Calculated properties

- arsenic triiodide (R-3): revPBE (remark: it relaxed far from the starting structure) conventional cell volume (hexagonal axes, 24 atoms) 2278 Å³, volume per atom 94.91 Å³
- In2 N1 Rh6 (Fm-3m): DFT (r2SCAN) unit cell volume 510.1 Å³, number of formula units Z 4
- tetragonal CHN (I4mm): PET-OMAD-S+D3(BJ) (machine-learned potential) unit cell volume (6 atoms) 73.95 Å³
- Ge1 Si1 (Pmm2): DFT (r2SCAN) volume of the unit cell 170.7 Å³, number of formula units Z 4
- Al4 Ir2 Mo1 Nb1 (P-4m2): DFT (r2SCAN) volume of the conventional unit cell (8 atoms) 121.5 Å³, volume per atom 15.19 Å³
- Nb1 Sb1 Se4 (Cmmm): DFT-PBE conventional cell volume (Z = 2) 336.0 Å³
- Ca1 Ge1 Pt1 Si2 (Fmm2): DFT-PBEsol cell volume V (20 atoms) 362.3 Å³, volume per atom 18.11 Å³
- Cs1 K1 S1 (R-3m): DFT (r2SCAN) unit cell volume (hexagonal axes) 715.2 Å³, number of atoms in the cell 18
- C7H10O5 (P1): r2SCAN+rVV10 (remark: doubtful) conventional cell volume 181.8 Å³, number of atoms in the cell 22
- Bi1 Li2 Nb1 O6 (R-3): SevenNet-0 (machine-learned potential) unit cell volume (hexagonal axes, 30 atoms) 352.5 Å³
- N3 Ta1 V2 (R32): PET-OMat-S (machine-learned potential) cell volume (hexagonal axes, 18 atoms) 170.0 Å³, volume per atom 9.447 Å³
- Al1 Ta1 Zr4 (Amm2): hybrid DFT (HSE06) volume of the conventional unit cell (12 atoms) 250.7 Å³
- Ba3 Ca1 O9 Os2 (P-3m1): DFT (r2SCAN) volume of the conventional unit cell 210.9 Å³, number of formula units Z 1, volume per atom 14.06 Å³
- Sc2ZrIn (P4/mmm): hybrid DFT (HSE06) unit-cell volume (Z = 1) 92.73 Å³
- Hg1 Pb1 Se4 Zn2 (P3m1): DFT-PBEsol cell volume V (Z = 1) 218.5 Å³
- Ru1 Ti5 (Cmmm): r2SCAN+SOC unit cell volume (12 atoms) 195.1 Å³
- La3 Mo14 O30 (P1): r2SCAN+U volume of the unit cell 583.3 Å³, number of atoms in the cell 47
- Ga2 O6 Sc1 Y1 (R3): DFT-PBEsol unit-cell volume (hexagonal axes) 335.9 Å³, number of formula units Z 3
- Fe4 Ge1 Si1 (P4/nmm): DFT (r2SCAN) volume of the conventional unit cell 141.8 Å³, number of formula units Z 2
- Mg3 Rh4 Ta1 (R-3m): DFT (r2SCAN) unit-cell volume (hexagonal axes, 24 atoms) 359.8 Å³, volume per atom 14.99 Å³
- Pd2 Te2 Ti1 (P-3m1): DFT-PBEsol unit cell volume (5 atoms) 113.4 Å³
- Hf4 N6 Zr1 (Cmcm): DFT (r2SCAN) cell volume V 524.5 Å³, number of formula units Z 4, volume per atom 11.92 Å³
- Cu2 Pt1 (Cmcm): EAM (force field) volume of the unit cell 144.4 Å³, number of formula units Z 4
- F6 Pd1 Ta1 (Fm-3m): DFT (r2SCAN) volume of the unit cell (Z = 4) 632.0 Å³
- Cr1 Cu5 (C2/m): DFT-PBEsol unit cell volume 142.5 Å³, number of formula units Z 2
- Ge1 Hg2 P4 Si1 (I-4): DFT-PBEsol volume of the unit cell 343.4 Å³, number of formula units Z 2
- CaHOF (R3m): SevenNet-l3i5 (machine-learned potential) conventional cell volume (hexagonal axes) 166.9 Å³, number of formula units Z 3
- Be8 Ga1 Te12 Zn3 (P1): r2SCANh unit cell volume (Z = 2) 1185 Å³
- Al3 As3 In1 N1 (P3m1): DFT (LDA) cell volume (Z = 1) 162.2 Å³, volume per atom 20.28 Å³
- HfZr4N5 (I4/m): DFT (r2SCAN) unit cell volume 239.2 Å³, number of formula units Z 2
- H6 Ti5 (Immm): DFT (r2SCAN) unit cell volume 201.5 Å³, number of atoms in the cell 22, volume per atom 9.160 Å³
- C4 Nb1 Ti3 (Pm-3m): DFT (r2SCAN) cell volume V (8 atoms) 83.53 Å³